Simulation summary

Within r²SCAN, rhombohedral Ni3Bi2Se2 in R-3m is found to have an absorption of a small sphere in water (400 to 700 nm) of 14 μm²/μm³ and an absorption of a small sphere in water (700 to 1350 nm) of 5.2 μm²/μm³. Within r²SCAN, HfZrAsP in P63mc is found to have an absorption of a small sphere in water (400 to 700 nm) of 16 μm²/μm³ and an absorption of a small sphere in water (700 to 1350 nm) of 5.5 μm²/μm³. Ba2RhAuGa in P4/nmm was studied in r²SCAN, where its absorption of a small sphere in water (400 to 700 nm) equals 36 μm²/μm³ and its absorption of a small sphere in water (700 to 1350 nm) equals 7.2 μm²/μm³. Within r²SCAN, tetragonal Ru2IrGa4 in I4/mmm is found to have an absorption of a small sphere in water (400 to 700 nm) of 16 μm²/μm³ and an absorption of a small sphere in water (700 to 1350 nm) of 4.7 μm²/μm³. Within r2SCAN+U, tetragonal LiV2F6 in P4_2/mnm is found to have an absorption of a small sphere in water (400 to 700 nm) of 0.02 μm²/μm³ and an absorption of a small sphere in water (700 to 1350 nm) of 3.3 μm²/μm³. Within r²SCAN, NiRuZnAl in Pmmm is found to have an absorption of a small sphere in water (400 to 700 nm) of 17 μm²/μm³ and an absorption of a small sphere in water (700 to 1350 nm) of 6.0 μm²/μm³. trigonal SrAl2Ge2 in P-3m1 was studied in r²SCAN, where its absorption of a small sphere in water (400 to 700 nm) equals 5.4 μm²/μm³ and its absorption of a small sphere in water (700 to 1350 nm) equals 0.85 μm²/μm³. Within r²SCAN, CaY5Pd6 in Immm is found to have an absorption of a small sphere in water (400 to 700 nm) of 34 μm²/μm³ and an absorption of a small sphere in water (700 to 1350 nm) of 7.5 μm²/μm³. rhombohedral Cs2PaTe3O12 in R-3m was studied in r²SCAN, where its absorption of a small sphere in water (400 to 700 nm) equals 2.9 μm²/μm³ and its absorption of a small sphere in water (700 to 1350 nm) equals 6.2 μm²/μm³. orthorhombic Ca6RhPd5 in Cmmm was studied in r²SCAN, where its absorption of a small sphere in water (400 to 700 nm) equals 38 μm²/μm³ and its absorption of a small sphere in water (700 to 1350 nm) equals 4.5 μm²/μm³. Y3In11 in Immm was studied in r²SCAN, where its absorption of a small sphere in water (400 to 700 nm) equals 10 μm²/μm³ and its absorption of a small sphere in water (700 to 1350 nm) equals 3.0 μm²/μm³. tetragonal Zr3AgZn2 in P4/mmm was studied in r²SCAN, where its absorption of a small sphere in water (400 to 700 nm) equals 17 μm²/μm³ and its absorption of a small sphere in water (700 to 1350 nm) equals 4.9 μm²/μm³.